Simulation summary

Al8Fe4Th [#139] / r2SCAN meta-GGA / cell volume (26 atoms): 391.6 Å³
SnHf4BN4 [#87] / DFT (PBEsol) / cell volume (Z = 2): 244.6 Å³
PdNiCuIn [I-4m2] / rMS-RPBEl / cell volume: 113.4 Å³ / number of formula units Z: 2
CaMgF4 [Pmn21] / PBE+D3 / cell volume: 138.0 Å³ / number of atoms in the cell: 12
MoVSi2C4 [#156] / DFT-LDA / cell volume: 86.48 Å³ / number of formula units Z: 1
Rb3NbSeTe3 [R3m] / r2SCAN meta-GGA / cell volume (hexagonal axes, 24 atoms): 1011 Å³ / volume per atom: 42.13 Å³
Pt3CoFe4 [#123] / r2SCAN meta-GGA / cell volume (Z = 1): 106.9 Å³ / volume per atom: 13.36 Å³
ZrGeP [#129] / r2SCAN meta-GGA / cell volume (6 atoms): 107.8 Å³
RuB3 [#139] / r2SCAN meta-GGA / cell volume (16 atoms): 140.3 Å³ / volume per atom: 8.770 Å³
Au3RhHf2 [#99] / DFT (PBEsol) / cell volume (6 atoms): 105.3 Å³
TlZrMg2 [#123] / r2SCAN meta-GGA / cell volume (Z = 1): 86.40 Å³
AgS [#12] / DFT-LDA (remark: doubtful: it relaxed to a cell whose proportions differ from the given one's by over 8%) / cell volume (8 atoms): 137.0 Å³
Zr3Ti2GaAl3 [P63/mcm] / r2SCAN meta-GGA / cell volume (Z = 2): 335.2 Å³
Pd2PTe3 [P-3m1] / r2SCAN meta-GGA / cell volume: 279.7 Å³ / number of atoms in the cell: 12
BaBiO3 [Pm-3m] / r2SCAN meta-GGA / cell volume: 83.40 Å³ / number of formula units Z: 1
ZrCaCl6 [#225] / r2SCAN meta-GGA / cell volume: 1123 Å³ / number of atoms in the cell: 32 / volume per atom: 35.10 Å³